Computed values

[PET-OMAD-S (machine-learned potential)] MoNb in Cmm2: unit-cell volume = 196.2 Å³, number of formula units Z = 6, volume per atom = 16.35 Å³
[r2SCAN] Pd5Mg in P-62m: unit cell volume (6 atoms) = 90.76 Å³, volume per atom = 15.13 Å³
[r2SCAN+rVV10] Pd3Cu2Te4 in P-3m1: unit cell volume = 1482 Å³, number of formula units Z = 8
[PET-OMat-S (machine-learned potential)] α-NaOH: volume of the conventional unit cell (12 atoms) = 135.3 Å³
[r2SCAN] Ga2NiSe4 in P1: volume of the conventional unit cell (Z = 2) = 332.6 Å³, volume per atom = 23.76 Å³
[PBEsol] NaClF2 in P63/mmc: volume of the conventional unit cell (Z = 2) = 135.9 Å³
[r2SCAN+rVV10] ZrPu3Rb4Se8 in R-3m: volume of the unit cell (hexagonal axes, Z = 3) = 1469 Å³
[PET-OMAD-S+D3(BJ) (machine-learned potential)] Sn3TiS5Se3 in P3m1: cell volume V = 254.6 Å³, number of formula units Z = 1, volume per atom = 21.22 Å³